Calculations on CuAg2AsTe4 in I-4 ((110) biaxial strain, ε = +2%) with hybrid DFT (HSE06) yield an energy relative to the unstrained structure of 5.261 meV per atom and a mean in-plane stress σ∥ (positive = tensile) of 1.395 GPa.

Calculations on ZrO2 in P42/nmc (+0.75% shear strain between [001] and [110]) with DFT (r2SCAN) yield an energy relative to the unstrained structure of 0.077 meV per atom and a shear stress of 0.227 GPa.